First-principles data

monoclinic C14H16ClNO2 (P2_1, no. 4) / r²SCAN+rVV10 / absolute value of the nuclear quadrupole coupling constant of chlorine 67.8 MHz / frequency of the uppermost Cl NQR line 34.0 MHz
rhombohedral Lu2GeBr2 (R-3m, no. 166) / r²SCAN+rVV10 / absolute value of the nuclear quadrupole coupling constant of germanium 0.265 MHz / frequency of the uppermost Ge NQR line 0.044 MHz / bromine electric field gradient (Vzz) -2.61 ×10²¹ V/m² / quadrupole asymmetry parameter for bromine 0.00 / absolute value of the nuclear quadrupole coupling constant of bromine 19.5 MHz / frequency of the uppermost Br NQR line 9.75 MHz
monoclinic HfLiNaTe3 (P2_1/m, no. 11) / r²SCAN+rVV10 / absolute value of the nuclear quadrupole coupling constant of lithium 0.033 MHz / frequency of the uppermost Li NQR line 0.017 MHz / hafnium electric field gradient (Vzz) -4.82 ×10²¹ V/m² / quadrupole asymmetry parameter for hafnium 0.24 / absolute value of the nuclear quadrupole coupling constant of hafnium 393 MHz / frequency of the uppermost Hf NQR line 83.7 MHz
CsMgScS3 (Cmcm) / r²SCAN+rVV10 / absolute value of the nuclear quadrupole coupling constant of magnesium 6.08 MHz / frequency of the uppermost Mg NQR line 1.75 MHz / scandium electric field gradient (Vzz) 2.38 ×10²¹ V/m² / quadrupole asymmetry parameter for scandium 0.50 / absolute value of the nuclear quadrupole coupling constant of scandium 12.6 MHz / frequency of the uppermost Sc NQR line 2.64 MHz
orthorhombic Zn3HfSc (Cmcm, no. 63) / r2SCAN / absolute value of the nuclear quadrupole coupling constant of hafnium 1773 MHz / frequency of the uppermost Hf NQR line 378 MHz
orthorhombic Pt5NiHf2 (Pbam, no. 55) / r2SCAN / absolute value of the nuclear quadrupole coupling constant of nickel 8.71 MHz / frequency of the uppermost Ni NQR line 4.36 MHz
tetragonal CoZnON (P4/nmm, no. 129) / r2SCAN / absolute value of the nuclear quadrupole coupling constant of cobalt 135 MHz / frequency of the uppermost Co NQR line 28.8 MHz / oxygen electric field gradient (Vzz) -2.37 ×10²¹ V/m² / quadrupole asymmetry parameter for oxygen 0.22 / absolute value of the nuclear quadrupole coupling constant of oxygen 1.47 MHz / frequency of the uppermost O NQR line 0.436 MHz
tetragonal magnesium gallium selenide (MgGa2Se4) (I-42m, no. 121) / r²SCAN+rVV10 / absolute value of the nuclear quadrupole coupling constant of gallium 0.685 MHz / frequency of the uppermost Ga NQR line 0.343 MHz / selenium electric field gradient (Vzz) -24.5 ×10²¹ V/m² / quadrupole asymmetry parameter for selenium 0.63
tetragonal IrCaGeSi2 (I4mm, no. 107) / r2SCAN / absolute value of the nuclear quadrupole coupling constant of germanium 45.5 MHz / frequency of the uppermost Ge NQR line 7.59 MHz / silicon electric field gradient (Vzz) 6.47 ×10²¹ V/m²
trigonal NbHfGeC (P-3m1, no. 164) / r2SCAN / absolute value of the nuclear quadrupole coupling constant of niobium 11.0 MHz / frequency of the uppermost Nb NQR line 1.83 MHz / germanium electric field gradient (Vzz) -17.5 ×10²¹ V/m² / quadrupole asymmetry parameter for germanium 0.00 / absolute value of the nuclear quadrupole coupling constant of germanium 83.0 MHz / frequency of the uppermost Ge NQR line 13.8 MHz
monoclinic GaSrTeO5 (C2/c, no. 15) / r2SCAN / absolute value of the nuclear quadrupole coupling constant of gallium 12.2 MHz / frequency of the uppermost Ga NQR line 6.14 MHz / tellurium electric field gradient (Vzz) -3.60 ×10²¹ V/m² / quadrupole asymmetry parameter for tellurium 0.87
tetragonal Cu3CoCa2Ge4 (P-4m2, no. 115) / r2SCAN / absolute value of the nuclear quadrupole coupling constant of cobalt 16.5 MHz / frequency of the uppermost Co NQR line 3.55 MHz